First-principles data

## KNa2CuO2 (I4mm)
GW (G0W0@PBE) results
calculated bandgap energy: 3.40 eV

## RbNiO<sub>2</sub> (I-42d, No. 122)
r2SCAN results
maximum local moment m<sub>max</sub>: 1.64 Bohr magnetons
saturation magnetisation μ_0M_s: 0.00 T
min(E<sub>non</sub>-FM) − E<sub>FM</sub>: -237 meV per magnetic atom

## rock-salt YAs (Fm-3m), -3% biaxial strain in the (001) plane
PBEsol results
volumetric mass density: 6.044 g/cm3
average nearest-neighbour interatomic distance: 2.788 Å
d<sub>min</sub>(Y–first shell): 2.788 Å
longest Y–X distance (X = first-shell neighbor): 2.895 Å
perpendicular strain ε<sub>⊥</sub> along the (001) normal: 0.729 %
experiment: unstrained YAs (cubic, Fm-3m): density = 5.59 g/cm³

## Rb<sub>2</sub>MnPdCl<sub>6</sub> (P4/mmm, No. 123)
r²SCAN+U results
formation energy: -1.61 eV/atom

## La<sub>2</sub>Mn<sub>4</sub>Si<sub>3</sub>H<sub>2</sub> (I4/mmm, No. 139)
r2SCAN results
volumetric mass density: 5.16 g/cm3
decomposition energy ΔE<sub>d</sub> (compound minus competing phases): 64 meV/atom
atomization energy per atom: 4.13 eV/atom
total density of states (TDOS) at E<sub>F</sub>: 0.08 per eV per atom

## Cs<sub>3</sub>Sb<sub>7</sub> (R3m, No. 160)
HSE06 with spin-orbit coupling results
calculated bandgap energy: 1.10 eV

## TiRuAgGa (I-4m2, No. 119), on the lattice of TiRuAgAl
PBEsol results
average nearest-neighbour interatomic distance: 2.641 Å
mean Ga-site bond distance (CN = 12): 2.767 Å

## B<sub>3</sub>P<sub>3</sub>N<sub>8</sub> (P-6, No. 174)
PBE results
average volume per atom: 8.5 Å^3/atom

## 1T-HfSe2 (P-3m1)
SevenNet-l3i5+D3(BJ) (machine-learned potential) results
average volume per atom: 24.5 Å^3/atom

## L12 PdCu<sub>3</sub>
optB86b-vdW results
remark: doubtful
average v<sub>F</sub>: 6.893 10⁵ m/s

## MgHfF<sub>6</sub> (Fm-3m, No. 225)
r²SCAN0 results
calculated bandgap energy: 11.02 eV

## Cs2LaBiS4 (R-3m)
r²SCAN+rVV10 results
average volume per atom: 31.2 Å^3/atom

## HgPtSeS (Cm, No. 8)
HSE06 results
formation energy: -0.39 eV/atom

## F6InSc (R-3)
PBE results
volumetric mass density: 3.30 g/cm3
decomposition energy ΔE<sub>d</sub> (compound minus competing phases): 0 meV/atom
atomization energy per atom: 4.90 eV/atom

## NiSi2 (Fm-3m), +3% shear strain between [001] and [110]
PBEsol results
lowest q = 0 optical phonon frequency ν<sub>opt</sub> (minus sign if imaginary): 297.1 1/cm
e-ph coupling constant: 0.280
electron mean free path λ (300 K): 13.15 nm

## U<sub>2</sub>O<sub>5</sub>(OH) (C2/m, No. 12)
r²SCAN+U results
magnetic moment per atom: 0.00 μB/atom

## Li<sub>2</sub>HgHfF<sub>8</sub> (I-4, No. 82)
r2SCAN results
average volume per atom: 11.6 Å^3/atom

## V<sub>3</sub>AsCl<sub>3</sub> (R-3m, No. 166)
r²SCAN+rVV10 results
maximum local moment m<sub>max</sub>: 2.48 Bohr magnetons
saturation magnetisation μ_0M_s: 0.00 T

## potassium azide (R-3m, No. 166)
r2SCAN results
static dielectric constant κ: 8.2
experiment: KN3 (I4/mcm): static permittivity = 6.9

## RbCaI<sub>3</sub> (Pnma, No. 62), gap: HSE06
the Bethe-Salpeter equation (on r²SCAN's bands) results
BSE-calculated electron–hole binding energy of the lowest-lying spin-singlet exciton: 1.013 eV
exciton singlet–triplet splitting: 137.1 meV

## Ga3AsO6 (P-3)
r²SCAN+D4 results
average volume per atom: 11.3 Å^3/atom

## LiIS<sub>3</sub> (P6<sub>3</sub>, No. 173)
SevenNet-0 (machine-learned potential) results
average volume per atom: 45.1 Å^3/atom

## Cs<sub>3</sub>Fe<sub>2</sub>Ti<sub>2</sub>O<sub>8</sub> (P-4, No. 81)
PBE results
formation energy: -2.11 eV/atom

## Na<sub>2</sub>AgAs (Cmcm, No. 63), gap: HSE06, wavelength: 589, thickness: 500
r²SCAN+rVV10 with independent particles and HSE06's gap, where absorption reaches 1 per μm results
absorption onset (α = 1 μm⁻¹): 1.54 eV